FeTa₂O₆ (iron(II) tantalate) (P2)
functional: r2SCAN+U
formation energy per atom: -2.86 eV/atom